{"formula": "Au4CoGa", "sg": "Cmmm", "xc": "DFT-r2SCAN", "volume of the unit cell [Å³]": 194.4, "number of atoms in the cell": 12, "volume per atom [Å³]": 16.20}